First-principles data

* Sb4Sc3Y (R-3m): PBEsol conventional cell volume (hexagonal axes, 24 atoms) 612.2 Å³
* Ga9In3N2 (P-3m1): r2SCAN conventional cell volume (14 atoms) 254.2 Å³
* 9R-zinc sulfide: CHGNet 0.3.0 (machine-learned potential) conventional cell volume (hexagonal axes) 364.6 Å³, number of formula units Z 9
* CuF6V (P-1): r2SCAN conventional cell volume 96.96 Å³, number of atoms in the cell 8
* Al2As2GaP (Immm): PBEsol conventional cell volume 211.2 Å³, number of formula units Z 2
* Al4NiPt2Rh (Imm2): MACE-MPA-0 (machine-learned potential) (remark: doubtful: it relaxed to a cell whose proportions differ from the given one's by over 8%) conventional cell volume 441.0 Å³, number of atoms in the cell 32
* Li2CrO3 (C2/c): PBE+U conventional cell volume (Z = 4) 247.9 Å³
* In2N7Sc5 (R-3m): PBE conventional cell volume (hexagonal axes, Z = 3) 502.4 Å³, volume per atom 11.96 Å³
* Cd6SSe5 (P3m1): Stillinger-Weber (force field) conventional cell volume 326.3 Å³, number of formula units Z 1
* Cd2SSe (R3m): PET-OMAD-S+D3(BJ) (machine-learned potential) conventional cell volume (hexagonal axes) 307.1 Å³, number of formula units Z 3
* Co12FeMn3 (P4/mmm): LDA conventional cell volume 156.2 Å³, number of atoms in the cell 16
* B1 zirconium carbide: PBEsol conventional cell volume (Z = 4) 101.4 Å³, volume per atom 12.68 Å³
* InNa2Pb (F-43m): PBEsol conventional cell volume (Z = 4) 428.9 Å³
* CdHgSe5Te3Zn6 (Cm): MACE-MPA-0 (machine-learned potential) conventional cell volume 882.7 Å³, number of atoms in the cell 32, volume per atom 27.59 Å³
* ordered Sn0.5Ge0.5O2 (Cmmm): LDA conventional cell volume 126.5 Å³, number of atoms in the cell 12
* Al3NPSb (Cm): MACE-MPA-0 (machine-learned potential) (remark: doubtful: it relaxed to a cell whose proportions differ from the given one's by over 8%) conventional cell volume 224.5 Å³, number of atoms in the cell 12